Computed values

According to r²SCAN with HSE06 band edges, I-site Te in NdBi₂O₄I (P4/mmm, no. 123) (in the growth that favours it most) has a formation energy at the VBM for charge state +3 of 0.13 eV, a formation energy at the VBM for charge state +2 of -0.06 eV, a formation energy at the VBM for charge state +1 of -0.09 eV, a formation energy at the VBM for charge state 0 of 0.51 eV and a formation energy at the VBM for charge state -1 of 1.70 eV.
At the r²SCAN with HSE06 band edges level, Ge-site Al in BaCu₆Ge₂S₈ (Pbcm, no. 57) (site 4d at 0.46 0.96 0.25, in the growth that favours it most) shows a formation energy at the VBM for charge state 0 of 0.77 eV and a formation energy at the VBM for charge state -1 of 0.86 eV.
According to r²SCAN+rVV10 with HSE06 band edges, interstitial H in In₂MoO₄(TeO₃)₂ (P2₁/c, no. 14) (in the growth that favours it most) has a formation energy at the VBM for charge state +1 of -1.43 eV, a formation energy at the VBM for charge state 0 of 1.23 eV and a formation energy at the VBM for charge state -1 of 5.01 eV.
According to r²SCAN+rVV10 with HSE06 band edges, Se on Cd's site in Cd8Te7Se (F-43m) (site 16e at 0.13 0.13 0.13, in the growth that favours it most) (remark: further charges may be stable) has a formation energy at the VBM for charge state +2 of 1.44 eV, a formation energy at the VBM for charge state +1 of 1.53 eV and a formation energy at the VBM for charge state 0 of 1.83 eV.
At the r²SCAN with HSE06 band edges level, a vacancy on the O sublattice in AgCu₃O₂ (R3̄m, no. 166) (in the growth that favours it most) (remark: further charges may be stable) shows a formation energy at the VBM for charge state 0 of 0.77 eV.
According to r²SCAN with HSE06 band edges, Cd-site Cr in Cd₃SiO₅ (P4/nmm, no. 129) (site 2c at 0.25 0.25 0.46, in the growth that favours it most) (remark: further charges may be stable) has a formation energy at the VBM for charge state +4 of -3.46 eV, a formation energy at the VBM for charge state +3 of -4.15 eV, a formation energy at the VBM for charge state +2 of -3.54 eV and a formation energy at the VBM for charge state +1 of -2.15 eV.
According to r²SCAN+rVV10 with HSE06 band edges, Ba-site Tb in Ba₂HfSe₂S₂ (I4/mmm, no. 139) (in the growth that favours it most) has a formation energy at the VBM for charge state +1 of -0.72 eV and a formation energy at the VBM for charge state 0 of 0.68 eV.
According to r²SCAN+rVV10 with HSE06 band edges, Cd-site Ho in ordered CdTe₀.₂₅Se₀.₇₅ (P4̄3m, no. 215) (in the growth that favours it most) (remark: further charges may be stable) has a formation energy at the VBM for charge state +1 of -0.11 eV and a formation energy at the VBM for charge state 0 of 1.27 eV.
According to r²SCAN with HSE06 band edges, the Sn self-interstitial in NASICON NaSn₂(PO₄)₃ (R3̄c, no. 167) (in the growth that favours it most) (remark: further charges may be stable) has a formation energy at the VBM for charge state -2 of 12.09 eV.
At the r²SCAN with HSE06 band edges level, a vacancy on the O sublattice in zircon-type HoAsO₄ (in the growth that favours it most) (remark: further charges may be stable) shows a formation energy at the VBM for charge state +2 of -3.59 eV, a formation energy at the VBM for charge state +1 of -1.30 eV and a formation energy at the VBM for charge state 0 of 0.58 eV.
According to r²SCAN with HSE06 band edges, Li-site Zn in β-Li₃PO₄ (Pmn2₁, no. 31) (site 4b at 0.25 0.33 0.5, in the growth that favours it most) (remark: further charges may be stable) has a formation energy at the VBM for charge state +1 of -3.44 eV, a formation energy at the VBM for charge state 0 of 2.75 eV and a formation energy at the VBM for charge state -1 of 8.80 eV.
At the r²SCAN with HSE06 band edges level, a vacancy on the Sr sublattice in SrMgZnF₆ (P3̄1c, no. 163) (in the growth that favours it most) (remark: further charges may be stable) shows a formation energy at the VBM for charge state -1 of 4.87 eV and a formation energy at the VBM for charge state -2 of 7.87 eV.
At the r²SCAN+rVV10 with HSE06 band edges level, Zn-site Ni in ordered Hg₀.₅Zn₀.₅Se (I4̄2d, no. 122) (in the growth that favours it most) shows a formation energy at the VBM for charge state +1 of 0.26 eV, a formation energy at the VBM for charge state 0 of 0.48 eV and a formation energy at the VBM for charge state -1 of 1.78 eV.
According to r²SCAN with HSE06 band edges, Bi on Pb's site in Pb3ZrTi2O9 (Cm) (site 2a at 0 0 0, in the growth that favours it most) (remark: further charges may be stable) has a formation energy at the VBM for charge state +1 of -1.81 eV.
According to r²SCAN with HSE06 band edges, O-site N in CaTa₂O(P₄O₁₃)(P₂O₇) (C2/m, no. 12) (site 8j at 0.09 0.38 0.97, in the growth that favours it most) has a formation energy at the VBM for charge state +1 of 1.84 eV, a formation energy at the VBM for charge state 0 of 2.79 eV and a formation energy at the VBM for charge state -1 of 4.61 eV.
According to r²SCAN+rVV10 with HSE06 band edges, a vacancy on the Cl sublattice in C₈H₆Cl₂O₄ (Pnma, no. 62) (in equilibrium with the phases into which the crystal would decompose) has a formation energy at the VBM for charge state 0 of 2.13 eV.
At the r²SCAN+rVV10 with HSE06 band edges level, W-site Re in 2H-WS₂ (in the growth that favours it most) shows a formation energy at the VBM for charge state +1 of 0.12 eV and a formation energy at the VBM for charge state -1 of 2.62 eV.
According to r²SCAN with HSE06 band edges, a vacancy on the Sr sublattice in Sr₄O(SeO₃)Se₂ (Pm, no. 6) (site 2c at 0.75 0.28 0.5, in the growth that favours it most) (remark: further charges may be stable) has a formation energy at the VBM for charge state +2 of 2.41 eV, a formation energy at the VBM for charge state 0 of 1.68 eV, a formation energy at the VBM for charge state -1 of 3.22 eV and a formation energy at the VBM for charge state -2 of 4.37 eV.
At the r²SCAN+rVV10 with HSE06 band edges level, Cs vacancy in Cs2Te2 (Pbam) (in the growth that favours it most) (remark: further charges may be stable) shows a formation energy at the VBM for charge state 0 of 0.77 eV and a formation energy at the VBM for charge state -1 of 1.22 eV.
At the r²SCAN with HSE06 band edges level, a vacancy on the Ag sublattice in AgCd₂AlO₄ (I4̄2m, no. 121) (in equilibrium with the phases into which the crystal would decompose) (remark: further charges may be stable) shows a formation energy at the VBM for charge state 0 of 1.01 eV and a formation energy at the VBM for charge state -1 of 1.95 eV.
At the r²SCAN with HSE06 band edges level, N-site P in anti-ReO3 Cu₃N (in equilibrium with the phases into which the crystal would decompose) shows a formation energy at the VBM for charge state 0 of 2.35 eV.
At the r²SCAN with HSE06 band edges level, a Sr-on-Bi antisite in SrBi₂O₆ (P3̄1m, no. 162) (in equilibrium with the phases into which the crystal would decompose) (remark: further charges may be stable) shows a formation energy at the VBM for charge state +2 of 0.99 eV, a formation energy at the VBM for charge state +1 of 2.84 eV, a formation energy at the VBM for charge state -1 of 7.79 eV, a formation energy at the VBM for charge state -2 of 9.93 eV and a formation energy at the VBM for charge state -3 of 12.49 eV.
At the r²SCAN with HSE06 band edges level, a vacancy on the Zn sublattice in columbite-type ZnV₂O₆ (in the growth that favours it most) (remark: further charges may be stable) shows a formation energy at the VBM for charge state +4 of -0.76 eV, a formation energy at the VBM for charge state +3 of -0.11 eV, a formation energy at the VBM for charge state +2 of 0.49 eV, a formation energy at the VBM for charge state +1 of 2.10 eV, a formation energy at the VBM for charge state 0 of 3.81 eV and a formation energy at the VBM for charge state -2 of 5.69 eV.
According to r²SCAN+rVV10 with HSE06 band edges, the Rb self-interstitial in Rb₂Pd₃Se₄ (Fddd, no. 70) (in the growth that favours it most) (remark: further charges may be stable) has a formation energy at the VBM for charge state +1 of 1.62 eV.